Simulation summary

tetragonal K₂AsOF₅ (I4mm) by DFT (r2SCAN) → energy above the convex hull 4 meV/atom, cohesive energy 3.85 eV/atom, ρ 3.17 g/cc
rhombohedral Cs₆PoO₆ (R-3) by DFT (r2SCAN) → energy above the convex hull 0.0 meV/atom, cohesive energy 3.11 eV/atom, ρ 5.67 g/cc, spin-orbit-corrected formation energy per atom -1.263 eV/atom
monoclinic C₂₈H₂₆N₂O₄Ti (C2) by r2SCAN+rVV10 → energy above the convex hull 226 meV/atom, cohesive energy 5.14 eV/atom, ρ 1.47 g/cc
RbNdSnBr6 (P312) by r2SCAN+rVV10 (remark: 4f levels left out) → energy above the convex hull 64 meV/atom, ρ 3.91 g/cc, spin-orbit-corrected formation energy per atom -1.646 eV/atom
Zn4Be3Si3O12S (P-43n) by DFT (r2SCAN) → energy above the convex hull 0.0 meV/atom, cohesive energy 5.49 eV/atom, ρ 3.73 g/cc; vs experiment: density 3.7 g/cm³ (genthelvite, calculated from cell data, X-ray density)
monoclinic Rb₃Nd₂SmO₆ (C2/m) by DFT (r2SCAN) (remark: 4f levels left out) → energy above the convex hull 1 meV/atom, ρ 5.87 g/cc
monoclinic Cs₄PbS₃ (P2₁) by r2SCAN+rVV10 → energy above the convex hull 2 meV/atom, cohesive energy 3.11 eV/atom, ρ 4.33 g/cc, spin-orbit-corrected formation energy per atom -1.162 eV/atom
monoclinic LiCdPuO₅ (C2/c) by DFT (r2SCAN) → energy above the convex hull 68 meV/atom, cohesive energy 4.55 eV/atom, ρ 6.53 g/cc, spin-orbit-corrected formation energy per atom -2.109 eV/atom
orthorhombic Cs₄Mg₃H₁₀ (Cmce) by DFT (r2SCAN) → energy above the convex hull 0.0 meV/atom, cohesive energy 2.18 eV/atom, ρ 3.24 g/cc
monoclinic NaTbSiS₄ (P2₁/m) by DFT (r2SCAN) (remark: 4f levels left out) → energy above the convex hull 0.0 meV/atom, ρ 3.55 g/cc
NbP4O12 (C2/c) by DFT (r2SCAN) → energy above the convex hull 40 meV/atom, cohesive energy 5.48 eV/atom, ρ 3.03 g/cc
triclinic NH₄NiMoSe₄ (P1) by r2SCAN+rVV10 → energy above the convex hull 51 meV/atom, cohesive energy 3.65 eV/atom, ρ 4.36 g/cc